Fm-3m Ag(111) on Pnma Ca2Sn(001) was studied in r2SCAN+rVV10 with HSE06 band edges (remark: this method failed a lab check: a barrier's change between two metals on one substrate), where its Schottky barrier to the conduction band equals 0.478 eV and its Schottky barrier to the valence band equals -0.0987 eV. Within r2SCAN with HSE06 band edges, a TaRh<sub>3</sub> contact on Ge(001) (remark: this method failed its lab check) is found to have a Schottky barrier to the conduction band of 0.58 eV and a Schottky barrier to the valence band of 0.07 eV. Within r2SCAN with HSE06 band edges, a ScAs contact on InP(001) (remark: this method failed a lab check: a barrier's change between two contacts on one III–V crystal; this method failed a lab check: a barrier's change between two nitrides or other such compounds on Si or Ge) is found to have a Schottky barrier to the conduction band of 0.43 eV and a Schottky barrier to the valence band of 0.90 eV. Within r2SCAN+rVV10 with HSE06 band edges, monoclinic InTaO<sub>4</sub>(010) with a bcc W(100) overlayer (remark: this method failed a lab check: a barrier's change between two metals on one substrate) is found to have a Schottky barrier to the conduction band of 0.94 eV and a Schottky barrier to the valence band of 4.42 eV.